Calculated properties

r²SCAN predicts that LaMnSi2 [Cmcm] has a conventional cell volume of 314.1 Å³, a number of atoms in the cell of 16 and a volume per atom of 19.63 Å³.
GGA-PBEsol predicts that Y3B [R-3m] has a conventional cell volume (hexagonal axes) of 306.7 Å³ and a number of formula units Z of 3.
r²SCAN predicts that VMoP2 [Pmc2_1] has a conventional cell volume (8 atoms) of 112.3 Å³.
r2SCAN+rVV10 gives Ca5P3 [P6_3/mcm] a conventional cell volume (16 atoms) of 390.2 Å³.
PET-OMAD-S (machine-learned potential) gives SnGe3 [Cc] a conventional cell volume of 372.0 Å³, a number of formula units Z of 4 and a volume per atom of 23.25 Å³.
r2SCAN+rVV10 predicts that Na4Ca2SnP4 [Cc] has a conventional cell volume (Z = 4) of 1067 Å³.
SCAN gives SrMgO2 [P4/nmm] a conventional cell volume (8 atoms) of 108.5 Å³.
GGA-PBEsol gives ordered Zn2Ge0.5Si0.5O4 [I-4] a conventional cell volume of 327.1 Å³, a number of atoms in the cell of 28 and a volume per atom of 11.68 Å³.
SCAN predicts that AlB2-type TaB2 [P6/mmm] has a conventional cell volume (Z = 1) of 27.12 Å³ and a volume per atom of 9.039 Å³.
LAK gives Ir2Pd2AlAs [P4mm] a conventional cell volume (6 atoms) of 98.81 Å³.
PET-OMat-S (machine-learned potential) gives Bi [P6_3/mmc] a conventional cell volume (4 atoms) of 171.6 Å³.
PET-OMAD-S (machine-learned potential) gives HfZrCu2 [P4mm] a conventional cell volume of 66.38 Å³ and a number of formula units Z of 1.